r2SCAN meta-GGA gives CuZnCr₄S₈ [F4̄3m] an E above hull of 9 meV atom⁻¹, an atomization energy per atom of 4.04 eV/atom, a density of states at the Fermi level of 0.43 per eV per atom, a bare Sommerfeld coefficient of 14.1 mJ/(mol K²) and a ρ_calc of 4.03 g/cm³.
r2SCAN meta-GGA predicts that Ti2MnIn [P4/mmm] has an atomization energy per atom of 3.95 eV/atom, a density of states at the Fermi level of 0.52 per eV per atom, a bare Sommerfeld coefficient of 4.92 mJ/(mol K²) and a ρ_calc of 6.56 g/cm³.
r2SCAN meta-GGA gives La₈IrPt₅ [I4̄] an E above hull of 6 meV atom⁻¹, an atomization energy per atom of 5.85 eV/atom, a density of states at the Fermi level of 1.04 per eV per atom, a bare Sommerfeld coefficient of 34.4 mJ/(mol K²), a ρ_calc of 9.95 g/cm³ and a spin-orbit-corrected formation energy per atom of -1.037 eV/atom.
r2SCAN meta-GGA gives NbCoGa [P6₃/mmc] an E above hull of 124 meV atom⁻¹, an atomization energy per atom of 4.92 eV/atom, a density of states at the Fermi level of 0.58 per eV per atom, a bare Sommerfeld coefficient of 4.11 mJ/(mol K²) and a ρ_calc of 8.63 g/cm³.
PBEsol+DMFT gives VNi₂Ga [P4/mmm] an electronic specific-heat coefficient γ of 12.156 mJ/(mol K²).
r2SCAN meta-GGA predicts that Cu₅Sn [Cmmm] has an E above hull of 51 meV atom⁻¹, an atomization energy per atom of 3.74 eV/atom, a density of states at the Fermi level of 0.27 per eV per atom, a bare Sommerfeld coefficient of 3.84 mJ/(mol K²), a ρ_calc of 9.19 g/cm³ and a spin-orbit-corrected formation energy per atom of 0.052 eV/atom.
r2SCAN meta-GGA gives InAl₂P₂As [Imm2] a minimum optical phonon frequency ω_min at the Γ point (imaginary modes negative) of 86.49 1/cm, a direction-averaged CLTE at 300 K of 4.090 ppm/K, a Grüneisen γ(300 K) of 0.612, a heat capacity at 300 K under constant pressure of 130.32 J/(mol K) and an absolute entropy at 298.15 K of 156.54 J/(mol K).
r2SCAN meta-GGA predicts that orthorhombic perovskite sodium zinc fluoride (NaZnF3) has a phonon entropy at 50 K of 9.0 J/(mol K), a phonon entropy at 100 K of 35.5 J/(mol K), a phonon entropy at 200 K of 90.0 J/(mol K), a phonon entropy at 298 K of 131.5 J/(mol K), a phonon entropy at 600 K of 213.0 J/(mol K) and a phonon entropy at 1000 K of 275.5 J/(mol K).
r2SCAN+U gives yttrium chromate(V) (YCrO₄) [I4₁/a] a phonon entropy at 50 K of 4.8 J/(mol K), a phonon entropy at 100 K of 24.0 J/(mol K), a phonon entropy at 200 K of 70.8 J/(mol K), a phonon entropy at 298 K of 110.4 J/(mol K), a phonon entropy at 600 K of 198.6 J/(mol K) and a phonon entropy at 1000 K of 270.6 J/(mol K).
r2SCAN meta-GGA gives Ca₃Rh₆As₅ [Pmmn] an E above hull of 17 meV atom⁻¹, an atomization energy per atom of 4.69 eV/atom, a density of states at the Fermi level of 0.55 per eV per atom, a bare Sommerfeld coefficient of 18.1 mJ/(mol K²) and a ρ_calc of 7.42 g/cm³.
r2SCAN meta-GGA gives CaPtCuGa₂ [I4̄m2] an E above hull of 70 meV atom⁻¹, an atomization energy per atom of 4.08 eV/atom, a density of states at the Fermi level of 0.46 per eV per atom, a bare Sommerfeld coefficient of 5.40 mJ/(mol K²), a ρ_calc of 8.00 g/cm³ and a spin-orbit-corrected formation energy per atom of -0.602 eV/atom.
r2SCAN meta-GGA gives YTiAl₄ [F4̄3m] an E above hull of 89 meV atom⁻¹, an atomization energy per atom of 4.30 eV/atom, a density of states at the Fermi level of 0.34 per eV per atom, a bare Sommerfeld coefficient of 4.74 mJ/(mol K²) and a ρ_calc of 3.73 g/cm³.